{"formula": "Li6Ru2O7", "sg": "P-1", "xc": "r2SCAN", "volume of the unit cell (15 atoms) [Å³]": 138.9}
{"formula": "Hf₄MoIr₃", "sg": "I4/mmm", "xc": "PET-OMat-S (machine-learned potential)", "volume of the unit cell (16 atoms) [Å³]": 281.7}
{"formula": "NaMgP", "sg": "R-3m", "xc": "r2SCAN", "volume of the unit cell (hexagonal axes) [Å³]": 384.3, "number of formula units Z": 6}
{"formula": "SiGe₅", "sg": "I-4m2", "xc": "r2SCAN", "volume of the unit cell [Å³]": 268.8, "number of formula units Z": 2}
{"formula": "C₁₂H₃₆Cl₂P₄W", "sg": "I-42m", "xc": "r2SCAN+rVV10", "volume of the unit cell [Å³]": 1047, "number of atoms in the cell": 110}
{"formula": "Pt5Cu3P2", "sg": "I4/mmm", "xc": "r2SCAN", "volume of the unit cell (Z = 2) [Å³]": 289.8}
{"formula": "Ta₄Au", "sg": "Fmmm", "xc": "r2SCAN", "volume of the unit cell (Z = 4) [Å³]": 357.6}
{"formula": "SnPtTe4", "sg": "Imma", "xc": "r2SCAN", "volume of the unit cell (Z = 4) [Å³]": 765.6, "volume per atom [Å³]": 31.90}